{"formula": "ZrNBr on phosphorene", "xc": "r2SCAN+rVV10 with HSE06 band edges", "remark": "this method failed a lab check: barrier for holes", "valence-band edge of the bottom layer above that of the top layer [eV]": 1.614}
{"formula": "junction between KNbO3 and LaGa0.25Sc0.75O3, pseudomorphic on SrTiO3(001)", "xc": "a dielectric-dependent hybrid+SOC", "remark": "this method failed a lab check: barrier for electrons", "conduction-band edge of the second layer above that of the first layer [eV]": 3.499}
{"formula": "AgCu2PS4(010) (Pmn21) with a LaCd(100) (Pm-3m) overlayer", "xc": "r2SCAN+rVV10", "shortest distance across the interface [Å]": 2.69, "interface dipole barrier [eV]": -2.12}
{"formula": "Cu2Mg2Si", "sg": "C2/c", "xc": "r²SCAN", "plasma energy ħω_p [eV]": 4.61, "vF,rms [×10⁵ m/s]": 6.90, "ρλ [×10⁻¹⁶ Ω m²]": 17.2, "lowest plasma frequency ωp [eV]": 4.35, "largest intraband plasma frequency [eV]": 4.79, "ρλ product along the best axis [×10⁻¹⁶ Ω m²]": 15.4}
{"formula": "YO(OH)", "sg": "P21/m", "xc": "r²SCAN", "B0 [GPa]": 116}
{"formula": "beta-NOTa", "sg": "P21/c", "xc": "GGA-PBEsol", "remark": "doubtful", "reciprocal of the direction-averaged inverse hole effective mass [m0]": 1.197}
{"formula": "AlAs4Ga7P4", "sg": "P3m1", "xc": "HSE", "calculated largest gap near EF [eV]": 1.723, "calculated occupied-unoccupied gap [eV]": 1.723}
{"formula": "CoCsS3Y", "sg": "Cmcm", "xc": "r2SCAN+rVV10", "ΔE_hull [meV per atom]": 0.0, "cohesive energy [eV/atom]": 4.84, "volumetric mass density [g cm⁻³]": 3.96}
{"formula": "amorphous Si87O7C6 at 2.470 g/cm³", "xc": "r2SCAN+rVV10", "remark": "a learned potential made the glass; this method failed its lab check; its conductivities tend to be low", "Allen-Feldman thermal conductivity at 600 K [W/m·K]": 0.796}
{"formula": "NiAl2O4", "sg": "Imma", "xc": "r2SCAN+U", "elastic stiffness C11 [GPa]": 368, "elastic stiffness C12 [GPa]": 105, "elastic stiffness C13 [GPa]": 141, "elastic stiffness C22 [GPa]": 389, "elastic stiffness C23 [GPa]": 191, "elastic stiffness C33 [GPa]": 259}
{"formula": "AlCa2Pt3", "sg": "R-3m", "xc": "r²SCAN", "plasma energy ħω_p [eV]": 4.04, "vF,rms [×10⁵ m/s]": 5.52, "ρλ [×10⁻¹⁶ Ω m²]": 17.7, "lowest plasma frequency ωp [eV]": 4.00, "largest intraband plasma frequency [eV]": 4.10, "ρλ product along the best axis [×10⁻¹⁶ Ω m²]": 16.6}
{"formula": "Ag2BiGeO5", "sg": "P-1", "xc": "r2SCAN+rVV10", "magnetization M [Bohr magnetons per atom]": 0.00}
{"formula": "AcAlO5Sr2", "sg": "I4/mcm", "xc": "r²SCAN", "formation energy from the elements [eV/atom]": -3.31}
{"formula": "LiHC2O2", "sg": "P-1", "xc": "r2SCAN shifted to the HSE06 gap", "refractive index at 589 nm for light polarized at 24° to a": 1.51, "n(589 nm) at 32° from the b axis": 1.69, "refractive index n for 589 nm light polarised at 49° to the c axis": 1.96}
{"formula": "Bi2NiMnO6", "sg": "R3", "xc": "r2SCAN+U shifted to the HSE06 gap", "calculated absorption edge offset above Eg [eV]": 0.47, "direct-transition absorption onset at α = 10 × 10⁴ cm⁻¹ [eV]": 2.98, "absorption coefficient at 589 nm from direct transitions [per μm]": 0.00, "ideal solar cell efficiency for a 0.5 μm thick absorber with direct absorption only [%]": 9.2}
{"formula": "NbSnY", "sg": "P4/nmm", "xc": "r²SCAN", "local magnetic moment on Y [Bohr magnetons]": 0.21, "local magnetic moment on Nb [Bohr magnetons]": 0.08}